Computed values

Q: What does Boltzmann equation in r2SCAN+rVV10 give for CaGd₂ThAs₄ in R-3m, no. 166 (temperature: 300) (remark: without scattering by spins)?
A: The average lattice thermal conductivity at 300 K (r2SCAN+rVV10) is 6.9 W/(m·K), the lowest directional κL at 300 K (r2SCAN, phonon BTE) is 4.28 W/(m·K) and the κL anisotropy (max/min) at 300 K from the r²SCAN phonon BTE is 1.93.

Q: What does Boltzmann equation in r2SCAN+rVV10 give for CsRbBiSb in P2₁2₁2₁, no. 19 (temperature: 300)?
A: The average lattice thermal conductivity at 300 K (r2SCAN+rVV10) is 0.27 W/(m·K), the lowest directional κL at 300 K (r2SCAN, phonon BTE) is 0.21 W/(m·K), the κL anisotropy (max/min) at 300 K from the r²SCAN phonon BTE is 1.72, the mean relative spectral width of the phonon modes at 300 K from Boltzmann transport theory at the r²SCAN level is 4.40 % and the proportion of κL due to wave-like phonon tunnelling at 300 K (Boltzmann equation, r2SCAN) is 28.00 %.

Task: estimate the Boltzmann equation in r2SCAN+rVV10 result for NaLiMgSiS₄ in Pc, no. 7 (temperature: 300).
Answer: average lattice thermal conductivity at 300 K (r2SCAN+rVV10) 2.27 W/(m·K), lowest directional κL at 300 K (r2SCAN, phonon BTE) 1.76 W/(m·K), κL anisotropy (max/min) at 300 K from the r²SCAN phonon BTE 1.75, mean relative spectral width of the phonon modes at 300 K from Boltzmann transport theory at the r²SCAN level 2.70 % and proportion of κL due to wave-like phonon tunnelling at 300 K (Boltzmann equation, r2SCAN) 13.00 %